First-principles data

We ran PET-OMat-S (machine-learned potential) on InZnMoF₆ (P312) and found that its average volume per atom is 18.0 Å³/atom.